DFT results

r2SCAN run on Sc₂C in R3̄m finished: wavelength (dip in reflectance) = 420 nm, reflectance (dip in reflectance) = 26 %
r2SCAN+rVV10 run on Tb₆RhBr₁₀ in P1̄ (remark: 4f levels left out) finished: energy above hull = 0.0 meV/atom, density = 5.88 g/cm³, net moment without 4f moments = 1 μB per formula unit
r2SCAN+rVV10 run on ordered SrSe₀.₅S₀.₅ in P4/nmm finished: energy above hull = 9 meV/atom, cohesive energy = 4.85 eV/atom, density = 4.12 g/cm³
r2SCAN run on Y₂ScGe₂ in P4/mbm finished: formation energy = -0.93 eV per atom
r2SCAN + spin-orbit coupling run on NaLiMn₂F₆ in R3 finished: magnetic anisotropy constant = -0.024 MJ/m³, magnetic anisotropy energy = -0.0090 meV per magnetic atom
r2SCAN+rVV10 with HSE06 band edges run on C₁₅H₁₀CdO₆ in P2/c, V_{H} defect, 4g, (x, y, z) = (0.47, 0.07, 0.1), μi fixed by the compound's decomposition phases finished: formation energy with Fermi level at valence band top (charge +1) = 1.98 eV, formation energy with Fermi level at valence band top (charge 0) = 2.16 eV
PBEsol run on Hf₄NiPd₇Al₄ in P4̄3m finished: formation energy = -0.80 eV per atom
r2SCAN+rVV10 run on tetragonal CuInSe₂(110)/tetragonal AlInAs₂(112) [zincblende (110)] interface, coincidence cell 2 finished: work of separation = 1.33 J/m², shortest distance across = 2.35 Å, interface dipole = 0.11 eV
r2SCAN+U+rVV10 run on CsCd2MnBr8 in P-1 finished: field gradient Vzz (Cs) = 6.69 ×10²¹ V/m², field gradient's asymmetry (Cs) = 0.48, quadrupole coupling size (Cs) = 0.555 MHz, highest NQR line (Cs) = 0.116 MHz, field gradient Vzz (Cd) = -5.81 ×10²¹ V/m², field gradient's asymmetry (Cd) = 0.46
BEEF-vdW run on SrLa₄Ag₅, slab cut parallel to the (110) plane, thickness of about 8 Å, with substitution of the outermost Ag by Cd finished: work function = 3.42 eV
HSE06 + spin-orbit coupling run on Sb₄SiTe₇ in P3̄m1, holes finished: Seebeck coefficient at 900 K (doping 1e+19 per cm³) = 146 μV/K, Seebeck coefficient at 900 K (doping 1e+20 per cm³) = 199 μV/K, Seebeck coefficient at 900 K (doping 1e+21 per cm³) = 62 μV/K
r2SCAN run on HfTiMoNi in F-43m finished: states at Fermi level with spin-orbit coupling = 0.47 per eV per atom
PBEsol, with the gap widened to HSE06's run on ZnBe3Se4 in I-42m, carriers: holes finished: electronic permittivity with the gap widened to HSE06's = 5.7, static permittivity with the gap widened to HSE06's = 7.9
r2SCAN+U run on Ni₂GeO₄ in Pnma finished: net magnetic moment = 0.00 μB per atom
r2SCAN run on Pd₂Ag₃Au₄ in C2/m finished: interband ε2 (0.5 eV) = 83, interband ε2 (0.75 eV) = 20, interband ε2 (1 eV) = 9.7, interband ε2 (1.25 eV) = 8.7, interband ε2 (1.5 eV) = 12, interband ε2 (2 eV) = 11
r2SCAN+U run on AgFeF₅ in C2/c finished: distance to the next valence band of its spin = 0.37 eV